Simulation summary

Compound, Symmetry, Method, Remark, Volume of the unit cell (Z = 4) [Å³]
YF3, Pnma, PET-OMAD-S (machine-learned potential), doubtful: it relaxed to a cell whose proportions differ from the given one's by over 8%, 189.2